DFT results

formula, space group, method, remark, enthalpy of formation [eV per atom]
hafnium zirconium titanium nitride (Hf2Zr3TiN6), "P-62m, No. 189", r²SCAN, -, -1.9
magnesium mercury zinc selenide (MgHgZn2Se4), "I-4, No. 82", r²SCAN+rVV10, -, -0.8
Rb2Sc2Sb2S, "I4/mmm, No. 139", r²SCAN+rVV10, -, -1.2
Zr-Mn-Zn compound Zr2MnZn3, "R-3m, No. 166", optB86b-vdW, doubtful: it includes the strain energy of another functional's geometry, -0.2
Cu2SiSSe2, "Cmc21, No. 36", PET-OMAD-S (machine-learned potential), -, -0.3
Mo6GeSi, Pm-3, PBEsol, -, -0.3
AuSbTe, "P3m1, No. 156", r²SCAN+rVV10, -, -0.1
Ti4CrPt3, P4/mmm, r²SCAN, doubtful: it includes the strain energy of another functional's geometry, -0.7
potassium aluminum antimonide (K2Al2Sb3), "P21/c, No. 14", r²SCAN+rVV10, -, -0.5
Al5As3S3, Pmm2, r²SCAN+rVV10, -, -0.9
Y-Rh-Au compound Y5RhAu4, "P4/mmm, No. 123", r²SCAN, -, -0.9
C7H5F2NO2, "P212121, No. 19", r²SCAN+rVV10, -, -0.4